{"formula": "LaHfSbO6", "sg": "#163", "case": "300 K", "xc": "r²SCAN", "lattice thermal conductivity along the a axis within a single 100 nm grain [W/(m K)]": 4.3, "κ_L along b in a single 100 nm grain [W/(m K)]": 4.3, "c-axis κ_ph within one 100 nm crystallite [W/(m K)]": 3.3}
{"formula": "AlCrGeO6", "sg": "#102", "case": "600 K", "xc": "r2SCAN+U", "lattice thermal conductivity along the a axis within a single 100 nm grain [W/(m K)]": 5.2, "κ_L along b in a single 100 nm grain [W/(m K)]": 5.2, "c-axis κ_ph within one 100 nm crystallite [W/(m K)]": 5.9}
{"formula": "CsYCdTe3", "sg": "#63", "case": "300 K", "xc": "r2SCAN+rVV10", "lattice thermal conductivity along the a axis within a single 100 nm grain [W/(m K)]": 1.2, "κ_L along b in a single 100 nm grain [W/(m K)]": 0.43, "c-axis κ_ph within one 100 nm crystallite [W/(m K)]": 1.0}
{"formula": "Ho3GaO6", "sg": "#36", "case": "600 K", "xc": "r²SCAN", "lattice thermal conductivity along the a axis within a single 100 nm grain [W/(m K)]": 2.2, "κ_L along b in a single 100 nm grain [W/(m K)]": 2.0, "c-axis κ_ph within one 100 nm crystallite [W/(m K)]": 2.8}
{"formula": "MgRu2O6", "sg": "P321", "case": "at 600 K", "xc": "r²SCAN", "lattice thermal conductivity along the a axis within a single 100 nm grain [W/(m K)]": 5.0, "κ_L along b in a single 100 nm grain [W/(m K)]": 5.0, "c-axis κ_ph within one 100 nm crystallite [W/(m K)]": 6.3}
{"formula": "CuScSe2", "sg": "#12", "case": "300 K", "xc": "r²SCAN", "lattice thermal conductivity along the a axis within a single 100 nm grain [W/(m K)]": 1.6, "κ_L along b in a single 100 nm grain [W/(m K)]": 2.6, "c-axis κ_ph within one 100 nm crystallite [W/(m K)]": 1.8}
{"formula": "Ca3InP3", "sg": "Pnma", "case": "at 600 K", "xc": "r²SCAN", "lattice thermal conductivity along the a axis within a single 100 nm grain [W/(m K)]": 0.81, "κ_L along b in a single 100 nm grain [W/(m K)]": 1.4, "c-axis κ_ph within one 100 nm crystallite [W/(m K)]": 0.90}
{"formula": "Ac2O2Se", "sg": "#164", "case": "300 K", "xc": "r²SCAN", "lattice thermal conductivity along the a axis within a single 100 nm grain [W/(m K)]": 6.7, "κ_L along b in a single 100 nm grain [W/(m K)]": 6.7, "c-axis κ_ph within one 100 nm crystallite [W/(m K)]": 4.0}
{"formula": "Mg2In2SeS4", "sg": "#164", "case": "300 K", "xc": "r2SCAN+rVV10", "lattice thermal conductivity along the a axis within a single 100 nm grain [W/(m K)]": 6.0, "κ_L along b in a single 100 nm grain [W/(m K)]": 6.0, "c-axis κ_ph within one 100 nm crystallite [W/(m K)]": 0.76}
{"formula": "La4N2Te3", "sg": "#62", "case": "300 K", "xc": "r2SCAN+rVV10", "lattice thermal conductivity along the a axis within a single 100 nm grain [W/(m K)]": 0.88, "κ_L along b in a single 100 nm grain [W/(m K)]": 1.6, "c-axis κ_ph within one 100 nm crystallite [W/(m K)]": 0.93}
{"formula": "CrP2O8", "sg": "#15", "case": "600 K", "xc": "r²SCAN", "lattice thermal conductivity along the a axis within a single 100 nm grain [W/(m K)]": 3.8, "κ_L along b in a single 100 nm grain [W/(m K)]": 2.7, "c-axis κ_ph within one 100 nm crystallite [W/(m K)]": 1.8}
{"formula": "Cu2InGaSe4", "sg": "#82", "case": "300 K", "xc": "r²SCAN", "lattice thermal conductivity along the a axis within a single 100 nm grain [W/(m K)]": 2.6, "κ_L along b in a single 100 nm grain [W/(m K)]": 2.6, "c-axis κ_ph within one 100 nm crystallite [W/(m K)]": 2.5}